DFT-PBEsol predicts that VZrTiN₃ (I4mm) has a lowest Γ-point phonon frequency excluding acoustic modes (imaginary reported as negative) of 164.9 1/cm.
PET-OMAD-S (machine-learned potential) gives ReC₂ (P6₃/mmc) (at the lattice parameters of ReB₂) a lowest Γ-point phonon frequency excluding acoustic modes (imaginary reported as negative) of -193.1 1/cm.
DFT-PBEsol predicts that rock salt calcium oxide (Fm3̄m) ((001) biaxial strain, ε = +3.6%) has a lowest Γ-point phonon frequency excluding acoustic modes (imaginary reported as negative) of 186.5 1/cm.
DFT-PBEsol predicts that HfZrCN (P3m1) has a lowest Γ-point phonon frequency excluding acoustic modes (imaginary reported as negative) of 163.7 1/cm, a phonon contribution to the basal-plane electrical resistivity at 300 K of 34.91 μΩ·cm, a phonon-limited resistivity along the c axis at 300 K of 17.79 μΩ·cm, a λ of 0.511 and an electron mean free path λ (300 K) of 5.992 nm.
DFT-PBE gives AgCoAl (I4mm) a lowest Γ-point phonon frequency excluding acoustic modes (imaginary reported as negative) of 131.9 1/cm.
Stillinger-Weber (force field) predicts that cubic cadmium telluride (+2% biaxial strain in (001), no Poisson relaxation) has a lowest Γ-point phonon frequency excluding acoustic modes (imaginary reported as negative) of 163.8 1/cm.
DFT-r2SCAN predicts that tetragonal diplatinum silicide ((001) biaxial strain, ε = -1.5%) has a lowest Γ-point phonon frequency excluding acoustic modes (imaginary reported as negative) of 128.2 1/cm.
DFT-PBEsol gives B₂AsSb (P4̄m2) (at p = 12 GPa) a lowest Γ-point phonon frequency excluding acoustic modes (imaginary reported as negative) of 150.0 1/cm, a mean phonon thermal conductivity κph at a temperature of 300 K of 342.4 W/(m K), a lattice contribution to the thermal conductivity normal to the c axis at 300 K of 388.9 W/(m K), a lattice thermal conductivity parallel to c (300 K) of 249.5 W/(m K) and a κl,avg (300 K, no isotope scattering) of 416.4 W/(m K).
DFT-PBEsol predicts that AlBNP (P3m1) ((0001) biaxial strain, ε = +1.6%) has a lowest Γ-point phonon frequency excluding acoustic modes (imaginary reported as negative) of 175.8 1/cm, a mean phonon thermal conductivity κph at a temperature of 300 K of 159.9 W/(m K), a lattice contribution to the thermal conductivity normal to the c axis at 300 K of 184.1 W/(m K), a lattice thermal conductivity parallel to c (300 K) of 111.5 W/(m K) and a κl,avg (300 K, no isotope scattering) of 163.2 W/(m K).
DFT-r2SCAN gives Ta₂Mo₂CN (I4̄m2) a lowest Γ-point phonon frequency excluding acoustic modes (imaginary reported as negative) of 147.1 1/cm.
DFT-r2SCAN gives PtAu (R3̄m) a lowest Γ-point phonon frequency excluding acoustic modes (imaginary reported as negative) of 62.68 1/cm.
CHGNet 0.3.0 (machine-learned potential) gives hexagonal tungsten carbide (P6̄m2) ((101̄0) biaxial strain, ε = +1.5%) a lowest Γ-point phonon frequency excluding acoustic modes (imaginary reported as negative) of 314.7 1/cm.
SevenNet-0 (machine-learned potential) predicts that CdO (cadmium oxide) (Fm3̄m) (+1.5% biaxial strain in (111), no Poisson relaxation) has a lowest Γ-point phonon frequency excluding acoustic modes (imaginary reported as negative) of 210.5 1/cm.
DFT-PBEsol gives cubic potassium bismuthide a lowest Γ-point phonon frequency excluding acoustic modes (imaginary reported as negative) of 55.90 1/cm.
DFT-PBEsol gives alpha-germanium telluride (+2.4% axial strain along [0001] at fixed cross-section) a lowest Γ-point phonon frequency excluding acoustic modes (imaginary reported as negative) of 91.11 1/cm.
MACE-MPA-0 (machine-learned potential) gives KLaMoO₄ (I4mm) a lowest Γ-point phonon frequency excluding acoustic modes (imaginary reported as negative) of -68.53 1/cm.
PET-OMAD-S+D3(BJ) (machine-learned potential) predicts that InAl₂As₂Sb (I4̄m2) has a lowest Γ-point phonon frequency excluding acoustic modes (imaginary reported as negative) of 56.87 1/cm.
PET-OMat-S (machine-learned potential) gives Ta2RhAl5 (P4/mmm) a lowest Γ-point phonon frequency excluding acoustic modes (imaginary reported as negative) of 67.78 1/cm.
DFT-PBEsol gives RuCuAl₂ (P4/mmm) a lowest Γ-point phonon frequency excluding acoustic modes (imaginary reported as negative) of 144.7 1/cm, a phonon contribution to the basal-plane electrical resistivity at 300 K of 8.645 μΩ·cm, a phonon-limited resistivity along the c axis at 300 K of 11.23 μΩ·cm, a λ of 0.315 and an electron mean free path λ (300 K) of 15.45 nm.
MACE-MPA-0 (machine-learned potential) predicts that WNbMo2 (Fm-3m) has a lowest Γ-point phonon frequency excluding acoustic modes (imaginary reported as negative) of 174.2 1/cm.
DFT-PBEsol predicts that TaNbMoC₂ (R3m) has a lowest Γ-point phonon frequency excluding acoustic modes (imaginary reported as negative) of 111.6 1/cm, a phonon contribution to the basal-plane electrical resistivity at 300 K of 26.84 μΩ·cm, a phonon-limited resistivity along the c axis at 300 K of 18.55 μΩ·cm, a λ of 0.720 and an electron mean free path λ (300 K) of 3.927 nm.
PET-OMat-S (machine-learned potential) predicts that HfRuPdSi₂ (I4̄m2) has a lowest Γ-point phonon frequency excluding acoustic modes (imaginary reported as negative) of 78.62 1/cm.
DFT-PBEsol gives InGaAlAs₃ (P3m1) a lowest Γ-point phonon frequency excluding acoustic modes (imaginary reported as negative) of 43.59 1/cm.
DFT-PBE predicts that HInO₂ (Pmn2₁) ((001) biaxial strain, ε = -3.6%) has a lowest Γ-point phonon frequency excluding acoustic modes (imaginary reported as negative) of 102.0 1/cm, a one-third of the trace of the high-frequency dielectric tensor of 4.200 and a direction-averaged n(0) of 2.049.